We ran r2SCAN on TaNi₂Si₂ [#69] and found that its lattice constant a is 5.058 Å, its lattice constant b is 5.056 Å, its lattice constant c is 9.895 Å, its density is 9.306 g/cm³, its mean distance to the nearest neighbour is 2.337 Å and its mean distance from Ta to its 16 nearest neighbours is 2.914 Å.

When Ca₃BCNCl₂ [#62] (at T = 600 K) is calculated with r2SCAN, the lattice thermal conductivity is 1.7 W/(m K), the isotopically pure lattice thermal conductivity is 1.8 W/(m K), the lattice thermal conductivity in 100 nm grains is 1.6 W/(m K), the lattice thermal diffusivity is 0.84 mm²/s, the isochoric heat capacity is 2.06 MJ/(m³ K) and the heat capacity weighted anharmonic linewidth percent of frequency is 4.1.

We ran HSE06+D3 on C4O2S4 [P21/c] (at 1 GPa) and found that its longest distance from O to its first shell of neighbours is 1.210 Å and its change in volume is -9.428 %.

When SrAu₄GaAl₈ [#99] is calculated with r2SCAN, the states at the Fermi level is 0.30 per eV per atom.